Computed values

With vdW-DF-C09, we obtain for K$_{3}$TaTe$_{4}$ (#217) a unit cell volume of 580.8 Å³ and a number of formula units Z of 2.